monoclinic LiC2S2 (space group C2/m, #12) | DFT (r2SCAN) | minimum optical phonon frequency ω_min at the Γ point (imaginary modes negative): 53.33 cm-1
KGaGeSeS3 (space group P1) | SevenNet-l3i5 (machine-learned potential) | minimum optical phonon frequency ω_min at the Γ point (imaginary modes negative): 48.25 cm-1
Zr3P4 (space group I-43d) | PET-OMat-S (machine-learned potential) | minimum optical phonon frequency ω_min at the Γ point (imaginary modes negative): 87.86 cm-1
orthorhombic Sc2BiSbO8 (space group Immm, #71) | DFT (r2SCAN) | minimum optical phonon frequency ω_min at the Γ point (imaginary modes negative): 81.51 cm-1